{"compound": "AlGa₂LaS₆", "space_group": "C2/c", "method": "DFT (r2SCAN)", "mean Bader atomic volume of lanthanum [Å^3]": 21.1, "mean Bader atomic volume of gallium [Å^3]": 13.1, "mean Bader atomic volume of aluminum [Å^3]": 5.5, "mean Bader atomic volume of sulfur [Å^3]": 30.4}